{"formula": "NbCoAl", "sg": "Cmcm", "xc": "PBEsol", "unit cell volume [Å³]": 327.4, "number of formula units Z": 8}
{"formula": "KLaHf₂S₆", "sg": "P4/mmm", "xc": "PBEsol", "unit cell volume [Å³]": 235.0, "number of atoms in the cell": 10}